DFT results

hcp yttrium [P6_3/mmc] by r2SCAN+rVV10 → conventional cell volume 66.62 Å³, number of atoms in the cell 2
intermetallic Zr2AgAuCd4 [Amm2] by DFT-HSE06 → conventional cell volume (16 atoms) 327.4 Å³